{"compound": "amorphous Si–N (92 at.% Si and 8 at.% N, 2.439 g/cm3)", "method": "r2SCAN+rVV10", "remark": "a learned potential made the glass; this method failed its lab check; its conductivities tend to be low", "Allen-Feldman thermal conductivity (100 K) [W/(m K)]": 0.463, "Allen-Feldman thermal conductivity (150 K) [W/(m K)]": 0.619, "Allen-Feldman thermal conductivity (200 K) [W/(m K)]": 0.709, "Allen-Feldman thermal conductivity (250 K) [W/(m K)]": 0.763, "Allen-Feldman thermal conductivity (400 K) [W/(m K)]": 0.834, "Allen-Feldman thermal conductivity (500 K) [W/(m K)]": 0.853}
{"compound": "amorphous Ag₀.₁Ge₀.₁₇S₀.₇₃", "method": "r2SCAN+rVV10", "remark": "a learned potential made the glass; this method failed its lab check; its conductivities tend to be low", "Allen-Feldman thermal conductivity (100 K) [W/(m K)]": 0.167, "Allen-Feldman thermal conductivity (150 K) [W/(m K)]": 0.183, "Allen-Feldman thermal conductivity (200 K) [W/(m K)]": 0.191, "Allen-Feldman thermal conductivity (250 K) [W/(m K)]": 0.195, "Allen-Feldman thermal conductivity (400 K) [W/(m K)]": 0.200, "Allen-Feldman thermal conductivity (500 K) [W/(m K)]": 0.201}
{"compound": "amorphous Ge₀.₄₁Si₀.₂₅Se₀.₂₉S₀.₀₅", "method": "r2SCAN+rVV10", "remark": "a learned potential made the glass; this method failed its lab check; its conductivities tend to be low", "Allen-Feldman thermal conductivity (600 K) [W/(m K)]": 0.249}
{"compound": "amorphous Si₀.₀₉Te₀.₆₂Se₀.₂₉", "method": "r2SCAN+rVV10", "remark": "a learned potential made the glass; this method failed its lab check; its conductivities tend to be low", "Allen-Feldman thermal conductivity (100 K) [W/(m K)]": 0.122, "Allen-Feldman thermal conductivity (150 K) [W/(m K)]": 0.126, "Allen-Feldman thermal conductivity (200 K) [W/(m K)]": 0.128, "Allen-Feldman thermal conductivity (250 K) [W/(m K)]": 0.129, "Allen-Feldman thermal conductivity (400 K) [W/(m K)]": 0.130, "Allen-Feldman thermal conductivity (500 K) [W/(m K)]": 0.130}
{"compound": "amorphous Al₀.₆₃Si₀.₃₂Ti₀.₀₅O₁.₆₈₅", "method": "r2SCAN+rVV10", "remark": "a learned potential made the glass; this method failed its lab check; its conductivities tend to be low", "Allen-Feldman thermal conductivity (600 K) [W/(m K)]": 1.39}
{"compound": "amorphous As₀.₀₇Sb₀.₀₇Te₀.₈₆", "method": "r2SCAN+rVV10", "remark": "a learned potential made the glass; this method failed its lab check; its conductivities tend to be low", "Allen-Feldman thermal conductivity (600 K) [W/(m K)]": 0.147}
{"compound": "amorphous B40H31N29 at 2.009 g/cm³", "method": "r2SCAN+rVV10", "remark": "a learned potential made the glass; this method failed its lab check; its conductivities tend to be low", "Allen-Feldman thermal conductivity (600 K) [W/(m K)]": 1.67}
{"compound": "amorphous Ge₀.₅Pb₀.₃₆Al₀.₁₄O₁.₅₇", "method": "r2SCAN+rVV10", "remark": "a learned potential made the glass; this method failed its lab check; its conductivities tend to be low", "Allen-Feldman thermal conductivity (100 K) [W/(m K)]": 0.266, "Allen-Feldman thermal conductivity (150 K) [W/(m K)]": 0.340, "Allen-Feldman thermal conductivity (200 K) [W/(m K)]": 0.388, "Allen-Feldman thermal conductivity (250 K) [W/(m K)]": 0.421, "Allen-Feldman thermal conductivity (400 K) [W/(m K)]": 0.475, "Allen-Feldman thermal conductivity (500 K) [W/(m K)]": 0.492}
{"compound": "amorphous In₀.₀₅Ge₀.₀₉As₀.₀₅Se₀.₈₁", "method": "r2SCAN+rVV10", "remark": "a learned potential made the glass; this method failed its lab check; its conductivities tend to be low", "Allen-Feldman thermal conductivity (600 K) [W/(m K)]": 0.137}
{"compound": "amorphous Al61Zr32Nb7 oxide", "method": "r2SCAN+rVV10", "remark": "a learned potential made the glass; this method failed its lab check; its conductivities tend to be low", "Allen-Feldman thermal conductivity (600 K) [W/(m K)]": 1.38}
{"compound": "amorphous Sn₀.₆₅In₀.₂₈Ga₀.₀₇O₁.₈₂", "method": "r2SCAN+rVV10", "remark": "a learned potential made the glass; this method failed its lab check; its conductivities tend to be low", "Allen-Feldman thermal conductivity (600 K) [W/(m K)]": 0.932}
{"compound": "amorphous Sn54Zn31Zr8In7 oxide", "method": "r2SCAN+rVV10", "remark": "a learned potential made the glass; this method failed its lab check; its conductivities tend to be low", "Allen-Feldman thermal conductivity (100 K) [W/(m K)]": 0.452, "Allen-Feldman thermal conductivity (150 K) [W/(m K)]": 0.602, "Allen-Feldman thermal conductivity (200 K) [W/(m K)]": 0.705, "Allen-Feldman thermal conductivity (250 K) [W/(m K)]": 0.777, "Allen-Feldman thermal conductivity (400 K) [W/(m K)]": 0.887, "Allen-Feldman thermal conductivity (500 K) [W/(m K)]": 0.921}